First-principles data

PBEsol gives VCr2 (No. 11) a unit cell volume (6 atoms) of 69.86 Å³.
SOGGA gives HgIn4Sb4S (No. 160) a unit-cell volume (hexagonal axes) of 976.9 Å³, a number of atoms in the cell of 30 and a volume per atom of 32.56 Å³.
PBE predicts that Mo5B2P (I4/mcm) has a volume of the unit cell of 399.7 Å³ and a number of atoms in the cell of 32.
r2SCAN gives Ni6InPdSn3Sb (No. 25) a cell volume V (12 atoms) of 198.4 Å³ and a volume per atom of 16.53 Å³.
SCAN gives InAl4P5 (R3m) a conventional cell volume (hexagonal axes) of 641.2 Å³ and a number of formula units Z of 3.
rev-vdW-DF2 predicts that BP (No. 42) has a cell volume V of 131.1 Å³, a number of formula units Z of 4 and a volume per atom of 16.38 Å³.
optB88-vdW predicts that B1 AlP has a volume of the conventional unit cell (8 atoms) of 132.1 Å³ and a volume per atom of 16.52 Å³.
SevenNet-0 (machine-learned potential) predicts that Ba3As2O8 (No. 166) has a volume of the conventional unit cell (hexagonal axes) of 647.6 Å³ and a number of atoms in the cell of 39.
r2SCAN predicts that V6MoTc2 (No. 139) has a volume of the conventional unit cell of 244.4 Å³, a number of formula units Z of 2 and a volume per atom of 13.58 Å³.
PET-OMat-S (machine-learned potential) gives calcite-type AlBO3 a unit cell volume (hexagonal axes) of 244.2 Å³ and a number of formula units Z of 6.
r2SCAN predicts that Al2HfN3 (No. 164) has a conventional cell volume (Z = 2) of 133.4 Å³.
r2SCAN gives Ag2Ni5 (I4/mmm) a volume of the conventional unit cell of 174.3 Å³, a number of formula units Z of 2 and a volume per atom of 12.45 Å³.
PBEsol predicts that NaPSeTe (No. 156) has a volume of the conventional unit cell (Z = 1) of 123.9 Å³.
LDA predicts that Ti3V3Al2C4 (No. 164) has a unit cell volume (12 atoms) of 135.6 Å³ and a volume per atom of 11.30 Å³.
EAM (force field) predicts that Zr8Pt2AgAu (I4/mmm) has a volume of the unit cell of 513.5 Å³ and a number of formula units Z of 2.
r2SCAN gives Sc2PdPtGa4 (No. 38) a volume of the conventional unit cell (Z = 2) of 269.0 Å³ and a volume per atom of 16.81 Å³.